| Crystal | Symmetry | Method | Remark | Result |
|---|---|---|---|---|
| monoclinic intermetallic LaCu2Au4 | C2/c | r²SCAN | - | unit cell volume 514.6 Å³; number of formula units Z 4 |
| rhombohedral Ag3LuTe3 (silver lutetium telluride) | R-3c | r2SCAN+rVV10 | - | unit cell volume (hexagonal axes) 1117 Å³; number of formula units Z 6 |
| triclinic O13Si4V4 | P-1 | r2SCAN+U+rVV10 | - | unit cell volume (Z = 2) 467.5 Å³ |
| NiAs-type SV | - | SevenNet-l3i5 (machine-learned potential) | - | unit cell volume 53.33 Å³; number of formula units Z 2 |
| rhombohedral CaLuSe2 (calcium lutetium selenide) | R-3m | rVV10 | - | unit cell volume (hexagonal axes, 12 atoms) 293.6 Å³; volume per atom 24.46 Å³ |
| orthorhombic Ta5NbC6 (tantalum niobium carbide) | Pmmm | PET-MAD-S 1.6 (machine-learned potential) | - | unit cell volume 133.5 Å³; number of formula units Z 1 |
| ScSi2 | C2/m | r²SCAN | - | unit cell volume (Z = 4) 216.8 Å³ |
| triclinic As3HgPSi2Zn | P1 | r2SCANh | - | unit cell volume (8 atoms) 174.9 Å³; volume per atom 21.86 Å³ |
| Ta2VAlN2 | P4/nmm | LDA | - | unit cell volume 138.3 Å³; number of atoms in the cell 12 |
| orthorhombic CeRhAs (cerium rhodium arsenide) | Pnma | LDA | - | unit cell volume 226.2 Å³; number of formula units Z 4 |
| InNa3Se2 | Pmmm | GGA-PBE | doubtful: the k-mesh, or the interpolation on it, may be too coarse | unit cell volume (Z = 1) 194.8 Å³ |
| tetragonal HfNi4As2 (hafnium nickel arsenide) | P42/mnm | r²SCAN | - | unit cell volume (Z = 2) 182.3 Å³ |
| tetragonal intermetallic MgY5Sc4 | P4/mmm | GGA-PBEsol | - | unit cell volume (10 atoms) 271.0 Å³ |
| orthorhombic NbO6Pb2Sb | Pmm2 | SevenNet-l3i5 (machine-learned potential) | - | unit cell volume (Z = 1) 171.2 Å³; volume per atom 17.12 Å³ |
| SrGe2B2O8 | Pnma | r²SCAN | - | unit cell volume 615.7 Å³; number of atoms in the cell 52 |
| orthorhombic Ga3NP2 | Cmc21 | GGA-PBEsol | - | unit cell volume 399.8 Å³; number of formula units Z 4; volume per atom 16.66 Å³ |
| tetragonal intermetallic VSn4 | I-42m | PET-OMat-S (machine-learned potential) | - | unit cell volume 248.6 Å³; number of atoms in the cell 10 |
| tetragonal SrZnTe2 (strontium zinc telluride) | I4/mcm | r²SCAN | - | unit cell volume (16 atoms) 469.9 Å³ |
| tetragonal intermetallic CaPt2Be2 | I4/mmm | r²SCAN | - | unit cell volume (Z = 2) 156.5 Å³ |
| orthorhombic BaNiO2 (barium nickel oxide) | Cmcm | r2SCAN+U | - | unit cell volume (16 atoms) 251.2 Å³; volume per atom 15.70 Å³ |
| hexagonal Sr3OsN3 (strontium osmium nitride) | P63/m | r²SCAN | - | unit cell volume (14 atoms) 277.8 Å³ |
| C10Br8 | P21/c | r2SCAN+D3(BJ)-ATM | - | unit cell volume 775.9 Å³; number of formula units Z 2 |
| tetragonal HfS4Si4Zr3 | I4mm | RPBE | - | unit cell volume 416.5 Å³; number of atoms in the cell 24 |
| TaNbPd4 | Pmmm | r2SCAN+SOC | - | unit cell volume 93.36 Å³; number of formula units Z 1 |